Crystal  Symmetry  Method  Result
Sc12TiAl3  P4/mmm  DFT (r2SCAN)  ⟨V_Bader⟩(Sc) 16.7 Å3; ⟨V_Bader⟩(Ti) 38.1 Å3; ⟨V_Bader⟩(Al) 36.7 Å3
Pb2VO2F5  P-1, no. 2  DFT (r2SCAN)  ⟨V_Bader⟩(Pb) 20.5 Å3; ⟨V_Bader⟩(V) 6.5 Å3; ⟨V_Bader⟩(O) 15.2 Å3; ⟨V_Bader⟩(F) 13.3 Å3
CrPt6Zn  P4/mmm  DFT (r2SCAN)  ⟨V_Bader⟩(Cr) 9.3 Å3; ⟨V_Bader⟩(Pt) 16.5 Å3; ⟨V_Bader⟩(Zn) 9.8 Å3
FrAlS3  P2_1/c, no. 14  r2SCAN+rVV10  ⟨V_Bader⟩(Fr) 42.0 Å3; ⟨V_Bader⟩(Al) 5.0 Å3; ⟨V_Bader⟩(S) 32.3 Å3
Au6AlGe2  C2/m, no. 12  DFT (r2SCAN)  ⟨V_Bader⟩(Au) 20.8 Å3; ⟨V_Bader⟩(Al) 7.2 Å3; ⟨V_Bader⟩(Ge) 15.9 Å3
LaRuSbO  P4/nmm, no. 129  DFT (r2SCAN)  ⟨V_Bader⟩(La) 20.1 Å3; ⟨V_Bader⟩(Ru) 20.2 Å3; ⟨V_Bader⟩(Sb) 26.7 Å3; ⟨V_Bader⟩(O) 13.8 Å3
La3Ru2In2  Pnma, no. 62  DFT (r2SCAN)  ⟨V_Bader⟩(La) 23.7 Å3; ⟨V_Bader⟩(Ru) 25.9 Å3; ⟨V_Bader⟩(In) 25.6 Å3
ThAg2  P6/mmm, no. 191  DFT (r2SCAN)  ⟨V_Bader⟩(Th) 24.2 Å3; ⟨V_Bader⟩(Ag) 22.2 Å3
BaTeSe2  P2/m, no. 10  r2SCAN+rVV10  ⟨V_Bader⟩(Ba) 26.6 Å3; ⟨V_Bader⟩(Te) 31.0 Å3; ⟨V_Bader⟩(Se) 31.7 Å3
Cs2Sr(SeO3)2  R-3m, no. 166  DFT (r2SCAN)  ⟨V_Bader⟩(Cs) 33.4 Å3; ⟨V_Bader⟩(Sr) 17.3 Å3; ⟨V_Bader⟩(Se) 16.9 Å3; ⟨V_Bader⟩(O) 17.8 Å3
Sc8RhAg2  C2/m, no. 12  DFT (r2SCAN)  ⟨V_Bader⟩(Sc) 14.6 Å3; ⟨V_Bader⟩(Rh) 42.2 Å3; ⟨V_Bader⟩(Ag) 38.7 Å3
Y2AgGa  Amm2, no. 38  DFT (r2SCAN)  ⟨V_Bader⟩(Y) 17.9 Å3; ⟨V_Bader⟩(Ag) 30.8 Å3; ⟨V_Bader⟩(Ga) 30.2 Å3